Simulation summary

HSE06 hybrid DFT predicts that CuAuAgSn2 [P3m1] has a computed band-gap energy of 0.00 eV.
r2SCAN+rVV10 gives KAg2CuCl6 [P1] a computed band-gap energy of 0.00 eV.
r2SCAN meta-GGA gives Tl6Si2O7 [P-3] a computed band-gap energy of 1.78 eV.
HSE06 hybrid DFT gives a substitutionally disordered alloy of Gd0.625Y0.375TaO4 [C2/c] a computed band-gap energy of 5.72 eV.